{"formula": "Sr2NiWO6", "sg": "No. 87", "xc": "r2SCAN+U", "cell volume V [Å³]": 245.8, "number of atoms in the cell": 20}
{"formula": "NbW2MoS8", "sg": "No. 25", "xc": "r2SCAN+rVV10", "conventional cell volume [Å³]": 220.8, "number of atoms in the cell": 12}
{"formula": "ordered Hg0.5Cd0.5Te", "sg": "No. 160", "xc": "r2SCAN+rVV10", "volume of the conventional unit cell (hexagonal axes, 12 atoms) [Å³]": 416.0}
{"formula": "NpSbSe", "sg": "No. 129", "xc": "DFT (LDA)", "unit cell volume [Å³]": 138.2, "number of formula units Z": 2}
{"formula": "LiTlZn2S4", "sg": "No. 82", "xc": "r2SCAN+rVV10", "conventional cell volume [Å³]": 338.1, "number of atoms in the cell": 16}
{"formula": "MgInSnPb", "sg": "P4mm", "xc": "TM", "conventional cell volume (Z = 1) [Å³]": 101.9, "volume per atom [Å³]": 25.48}
{"formula": "MgPb4Se5", "sg": "No. 160", "xc": "PET-MAD-S 1.6 (machine-learned potential)", "cell volume (hexagonal axes, 30 atoms) [Å³]": 1078}
{"formula": "Bi2O2(CN2)", "sg": "No. 64", "xc": "r2SCAN+rVV10", "unit-cell volume (Z = 4) [Å³]": 383.3}
{"formula": "CaAg6Sb2", "sg": "No. 123", "xc": "HSEsol+SOC", "cell volume (9 atoms) [Å³]": 188.9}
{"formula": "ordered Cd0.6Hg0.4Se0.4S0.6", "sg": "No. 44", "xc": "DFT-PBEsol", "unit cell volume (20 atoms) [Å³]": 528.3}
{"formula": "TiV3O8", "sg": "Immm", "xc": "DFT-PBE", "cell volume V [Å³]": 243.1, "number of atoms in the cell": 24}
{"formula": "Co2Pt7", "sg": "No. 69", "xc": "DFT-PBEsol", "volume of the unit cell (Z = 4) [Å³]": 510.5, "volume per atom [Å³]": 14.18}
{"formula": "ZrPtPdZn", "sg": "F-43m", "xc": "DFT (LDA)", "volume of the unit cell [Å³]": 250.0, "number of formula units Z": 4, "volume per atom [Å³]": 15.62}
{"formula": "WNiCuAl", "sg": "No. 216", "xc": "DFT-PBEsol", "unit cell volume (16 atoms) [Å³]": 205.8}
{"formula": "Zr35TaReAl17C18", "sg": "No. 156", "xc": "DFT-r2SCAN", "unit-cell volume [Å³]": 1236, "number of formula units Z": 1}
{"formula": "V3Cr3Ge2", "sg": "No. 155", "xc": "DFT-r2SCAN", "unit-cell volume (hexagonal axes, Z = 3) [Å³]": 298.0, "volume per atom [Å³]": 12.42}